First-principles data

compound  space group  theory  result
Mn₂InB₂ (manganese indium boride)  Cmmm, no. 65  SevenNet-0 (machine-learned potential)  cell volume V (Z = 2) 105.2 Å³
HgZn₇Se₈ (mercury zinc selenide)  P3m1, no. 156  r²SCAN  cell volume V (16 atoms) 376.0 Å³